Simulation summary

PET-MAD-S 1.6 (machine-learned potential) run on CdHg3STe3 (space group R3m, No. 160) finished: cell volume V (hexagonal axes, 24 atoms) = 790.0 Å³, volume per atom = 32.92 Å³
r²SCAN+D3(BJ)-ATM run on RuSe2 (ruthenium diselenide) (space group P63/mmc, No. 194) finished: cell volume V (6 atoms) = 123.0 Å³
PET-OMat-S+D3(BJ) (machine-learned potential) run on MgZnSe2 (space group P3m1, No. 156) finished: cell volume V = 97.16 Å³, number of formula units Z = 1
vdW-DF2 run on Li8PNH2 (space group I-4) finished: cell volume V (Z = 2) = 299.1 Å³, volume per atom = 12.46 Å³
PET-MAD-S 1.6 (machine-learned potential) run on Pb4TeSe3 (space group R3m, No. 160) finished: cell volume V (hexagonal axes) = 763.9 Å³, number of formula units Z = 3
DFT (PBEsol) run on HfZr2GeO8 (space group Amm2, No. 38) finished: cell volume V = 259.7 Å³, number of atoms in the cell = 24, volume per atom = 10.82 Å³
DFT (r2SCAN) run on AlB2-type niobium diboride finished: cell volume V = 27.69 Å³, number of formula units Z = 1
r²SCAN+rVV10 run on Ba2TbInSe5 (space group Cmc21, No. 36) finished: cell volume V (36 atoms) = 1071 Å³, volume per atom = 29.75 Å³
DFT (PBE) run on TaCo4Ni3Si4 (space group Pm, No. 6) finished: cell volume V = 139.8 Å³, number of formula units Z = 1
DFT (r2SCAN) run on Ta2O5 (ditantalum pentoxide) (space group Pnma, No. 62) finished: cell volume V = 499.5 Å³, number of atoms in the cell = 28
r²SCAN+rVV10 run on Cu2ZnAs2 (space group Cmcm, No. 63) finished: cell volume V (Z = 4) = 337.0 Å³, volume per atom = 16.85 Å³
DFT (r2SCAN) run on Fe2Co3Al (space group Cmmm, No. 65) finished: cell volume V (Z = 2) = 137.2 Å³
DFT (r2SCAN) run on chalcopyrite ZnGeSb2 (space group I-42d) finished: cell volume V = 451.7 Å³, number of formula units Z = 4
DFT (PBEsol) run on RbLi7O4 (space group P-43m, No. 215) finished: cell volume V = 126.2 Å³, number of formula units Z = 1
hybrid DFT (HSE06) run on keutschite (AgCu2AsS4) finished: cell volume V (Z = 2) = 316.3 Å³
HISS+SOC run on Ge4PbC3 (space group P3m1, No. 156) finished: cell volume V = 125.9 Å³, number of formula units Z = 1
rVV10 run on HfSnMnN (space group Cmcm, No. 63) finished: cell volume V = 293.5 Å³, number of formula units Z = 4
mBEEF run on Ru3Mo3Al2 (space group R32, No. 155) finished: cell volume V (hexagonal axes, 24 atoms) = 342.2 Å³, volume per atom = 14.26 Å³
PBE+U run on K4MgMn3F12 (space group Im-3m, No. 229) finished: cell volume V = 596.4 Å³, number of formula units Z = 2
DFT (PBEsol) run on GaBAl6P8 (space group P1, No. 1) finished: cell volume V = 306.4 Å³, number of atoms in the cell = 16
r²SCAN+U run on Lu2NiO4 (space group P-1) finished: cell volume V = 701.7 Å³, number of atoms in the cell = 56
DFT (r2SCAN) run on EuZnGaSi5As2 (space group P-3m1, No. 164) finished: cell volume V (Z = 2) = 427.0 Å³
DFT (PBEsol) run on Ag2NiSn (space group Pm, No. 6) finished: cell volume V = 130.5 Å³, number of formula units Z = 2
DFT (r2SCAN) run on Ho5YN4 (space group P-3m1, No. 164) finished: cell volume V (10 atoms) = 178.7 Å³, volume per atom = 17.87 Å³